DFT results

crystal  space group  system  method  remark  calculated band gap [eV]
SnHgSe2  R3m, No. 160  nanosheet, 2 layers  HSE06 hybrid DFT  -  0.27
BaSn2O3(001) surface  Imma, No. 74  15.4 Å film  DFT-LDA  -  1.03
Pu2Cl3F2  C2/m, No. 12  -  HSE06 hybrid DFT  -  0.38
Sr2H3Cl  P-3m1  -  HSE06 hybrid DFT  -  2.98
ScGaO3  R-3, No. 148  on the lattice of ScAlO3  HSE06 hybrid DFT  -  6.70
YPd5Se  P4/mmm, No. 123  +3% uniaxial strain along [001]  HSE06 hybrid DFT  -  0.00
MnNi12Ga3  P4/mmm  -  r2SCAN meta-GGA  -  0.00
BaPuTiO6  P-31c  -  HSE06 hybrid DFT  -  2.59
ScAl4As5  I-4, No. 82  on the lattice of GaAl4As5  DD-RSH-CAM  -  2.45
Na2Li2MoO4  P-1, No. 2  -  HSE06 hybrid DFT  -  1.95
Li2Ba2ZrS5(010) surface  C2/m, No. 12  4.0 Å film  rVV10  -  2.41
Ti5O9(SO3)  P-1, No. 2  -  HSE06 hybrid DFT  -  3.85
La2O2(O2)  C2/m, No. 12  -  r2SCANh  -  4.90
Ge2As2Se5  P-3m1, No. 164  -  HSE06 hybrid DFT  -  0.74
NbVC2  Pmmn, No. 59  2 + 2 superlattice  HISS  -  0.00
VRuIrSi3  Pmm2, No. 25  -  HSE03  -  0.00
Li3TaSe4  P-43m, No. 215  on the lattice of Li3VSe4  DD-RSH-CAM  -  4.58
CuSnAsSe3  P2_1/m, No. 11  -  r2SCAN meta-GGA  -  0.48
TiGeO4  I-4m2  -  PBE0  -  4.77
LuBi(BO3)2  R-3, No. 148  -  HSE06 hybrid DFT  -  5.24
Y2Rh3Ir3B4  P2/m  -  r2SCAN meta-GGA  -  0.00
DySF  P4/nmm  start: r²SCAN  GW (G0W0@r2SCAN)  4f levels left out  2.88
TlAg2RhCl8  P2/m  -  r2SCAN+rVV10  -  0.51
Tl2PbSn  P4mm, No. 99  -  HSE06 hybrid DFT  -  0.00
Au2Cu  Fmmm, No. 69  I4mm order  LAK  -  0.00
MnPdAs6  C2/m, No. 12  -  HSE06 hybrid DFT  -  0.00
ScAgZrSe4  Imma, No. 74  -  SCAN+rVV10  -  0.48
Mg2Cd3S3Se2  Imm2, No. 44  -  HSE06 hybrid DFT  -  2.33
Sc2Zr3N4  P-3m1, No. 164  -  HSE06 hybrid DFT  -  0.00
AgCd2InSe4  I-42m, No. 121  -  sX-LDA  -  1.12
CdAlAsSe  R3m, No. 160  -3% biaxial strain in the (0001) plane  SCAN  -  1.45
RhIr5B4  C2/m, No. 12  -  r2SCAN meta-GGA  -  0.00